First-principles data

| Formula | Symmetry | Method | Electron density of states mass [m_e] | Effective density of conduction states at 300 K [per cm³] | Distance to the next conduction band [eV] | Hole mass [m_e] | Hole density of states mass [m_e] | Effective density of valence states at 300 K [per cm³] |
|---|---|---|---|---|---|---|---|---|
| C7H5MgNO5 | P2_1/c | r²SCAN+rVV10 | 8.8 | 6.6e+20 | 0.00 | 5.1 | 6.5 | 4.1e+20 |
| TbBaIO6 | P312 | DFT (r2SCAN) | 0.60 | 1.2e+19 | 3.59 | 4.1 | 3.2 | 1.4e+20 |
| KSb5S8 | Pc | r²SCAN+rVV10 | 1.9 | 6.5e+19 | 0.00 | 5.0 | 6.2 | 3.9e+20 |
| C13H10FNO | P2_1 | r²SCAN+rVV10 | 6.2 | 3.8e+20 | 0.00 | 3.0 | 3.5 | 1.6e+20 |